{"formula": "Li2CdSnBr6", "sg": "R3", "xc": "r2SCAN with spin–orbit coupling", "r2SCAN+SOC band gap [eV]": 2.81}
{"formula": "La2Au3Zn", "sg": "Pmm2", "xc": "r²SCAN", "electronic density of states near the Fermi level (within about 0.2 eV) [states/eV per atom]": 0.719, "Drude plasma energy ħω_p averaged over directions [eV]": 4.196, "product of resistivity and electron mean free path, averaged over directions [10⁻¹⁶ Ω m²]": 15.34}
{"formula": "InSbS3", "sg": "Pnma", "case": "vanadium on the In site", "xc": "r2SCAN+rVV10 with HSE06 band edges", "no-phonon line energy for electron trapping by the defect in charge state +1 [eV]": 1.39, "relaxation energy E_rel (electron capture, initial charge +1) [eV]": 0.46, "mean phonon energy of the q → q − 1 electron-capture transition with q = +1 [meV]": 30, "lower limit on the Huang–Rhys factor for electron capture by a center of charge +1": 15.2, "classical barrier for nonradiative electron capture in the +1 charge state [eV]": 0.48, "luminescence band maximum for radiative capture of an electron by the defect with charge +1 [eV]": 0.94}
{"formula": "ordered AlAs0.6P0.4", "sg": "R3m", "xc": "HSE", "average electron effective mass [m_0]": 0.31}
{"formula": "Ca2NiAl4Sn2", "sg": "I4/mmm", "xc": "r²SCAN", "cell volume per atom [Å³ per atom]": 21}
{"formula": "Ba4SnTeBr2", "sg": "P2/m", "xc": "r2SCAN+rVV10", "zz component of the Sn electric-field-gradient tensor in its principal axis system [×10²¹ V/m²]": 3.82, "EFG asymmetry parameter η at the Sn site": 0.57, "zz component of the Te electric-field-gradient tensor in its principal axis system [×10²¹ V/m²]": 5.49, "EFG asymmetry parameter η at the Te site": 0.87}
{"formula": "Y4InS2", "sg": "Cmcm", "xc": "r2SCAN+rVV10", "number of electrons in occupied 4d states per Y atom": 2.1, "barycentre of the filled part of the Y 4d band referenced to the Fermi energy [eV]": -2.45, "number of electrons in occupied 5s states per In atom": 1.2, "barycentre of the filled part of the In 5s band referenced to the Fermi energy [eV]": -5.58, "number of electrons in occupied 5p states per In atom": 2.6, "barycentre of the filled part of the In 5p band referenced to the Fermi energy [eV]": -1.55}
{"formula": "KC3O5N4H", "sg": "P-1", "xc": "r²SCAN", "44 component of the elastic stiffness tensor in Voigt notation [GPa]": 6.7, "55 component of the elastic stiffness tensor in Voigt notation [GPa]": 10.0, "66 component of the elastic stiffness tensor in Voigt notation [GPa]": 9.6, "14 component of the elastic stiffness tensor in Voigt notation [GPa]": -1.6, "15 component of the elastic stiffness tensor in Voigt notation [GPa]": -4.4, "16 component of the elastic stiffness tensor in Voigt notation [GPa]": 0.9}